Calculated properties

With HSE06, we obtain for Na2PaUS6 in P21/c a computed least direct gap of 2.23 eV.